hafnium(IV) silicate (HfSiO4) [P63mc] / DFT (PBEsol) / cell volume V 275.5 Å³ / number of atoms in the cell 12
Cs2SrCdSb2 [P-4m2] / r2SCAN meta-GGA / unit cell volume (Z = 1) 251.5 Å³
Zr2PSeS [P2/m] / optPBE-vdW / volume of the unit cell 224.0 Å³ / number of formula units Z 2
Li2TlMnBr6 [R-3] / r2SCAN+U+rVV10 / unit-cell volume (hexagonal axes) 1677 Å³ / number of formula units Z 6 / volume per atom 27.95 Å³